BaCu₂S₂ in No. 164 / r2SCAN+rVV10 / unit cell volume (5 atoms): 98.75 Å³